According to PET-MAD-S 1.6 (machine-learned potential), the gold copper tin telluride Au2CuSnTe4 (space group I-42m) has a lowest zone-centre optic mode frequency (negative when imaginary) of 36.12 cm⁻¹.

At the HSE06 level, the platinum telluride Pt2Te (space group P6_3/mmc) shows a computed energy gap including spin-orbit interaction of 0.00 eV.